First-principles data

| Compound | Symmetry | Functional | Remark | Result |
|---|---|---|---|---|
| Nb$_2$Ru intermetallic | P$\bar{3}$m1, #164 | DFT-r2SCAN | metallic, and in good metals electrons carry most of the heat | bulk over shear modulus 2.41; longitudinal sound speed 6.04 km/s; transverse sound speed 3.12 km/s; mean sound speed 3.49 km/s; Debye temperature 410 K; minimum lattice thermal conductivity 1.1 W/(m K) |
| BaSn$_3$ intermetallic | R$\bar{3}$m, #166 | DFT-r2SCAN | - | mean Bader basin volume (Ba) 28.3 Å³; mean Bader basin volume (Sn) 33.6 Å³ |